rhombohedral Al3GaBSb5 (R3m) was studied in PBEsol, where its conventional cell volume (hexagonal axes, 30 atoms) equals 803.2 Å³.
tetragonal Pt2LaSi2 (I4/mmm) was studied in PBE, where its unit-cell volume equals 185.3 Å³, its number of formula units Z equals 2 and its volume per atom equals 18.53 Å³.
orthorhombic Pt5Pd3Nb (Imm2) was studied in PBEsol, where its unit cell volume (Z = 2) equals 269.0 Å³.
hexagonal Ti3NbO8 (P6_3mc) was studied in GFN1-xTB (tight binding), where its conventional cell volume equals 244.6 Å³ and its number of formula units Z equals 2.
Within r²SCAN, Ag7PdF4 (P3m1) is found to have a unit cell volume (Z = 1) of 175.6 Å³.
Within r²SCAN, monoclinic barium amide (C2/m) is found to have a unit cell volume (Z = 2) of 172.2 Å³ and a volume per atom of 12.30 Å³.
Within PBE+D3(BJ), AlBNP (P-6m2) is found to have a unit-cell volume of 56.17 Å³, a number of atoms in the cell of 4 and a volume per atom of 14.04 Å³.
Within r²SCAN+U, monoclinic CrP4O12 (C2/c) is found to have a unit cell volume of 866.3 Å³ and a number of atoms in the cell of 68.
Within r²SCAN, rhombohedral Be3ErP3 (R-3) is found to have a volume of the unit cell (hexagonal axes) of 672.0 Å³ and a number of atoms in the cell of 42.
Within HSE06, rhombohedral ordered Ge0.5Si2.5C (R3m) is found to have a volume of the unit cell (hexagonal axes, 24 atoms) of 359.2 Å³.
Within MACE-MPA-0 (machine-learned potential), hexagonal Pb2Mo (P6_222) is found to have a cell volume (9 atoms) of 203.0 Å³.
Within r²SCAN, rhombohedral silver phosphate (R3m) is found to have a volume of the unit cell (hexagonal axes, 24 atoms) of 339.4 Å³.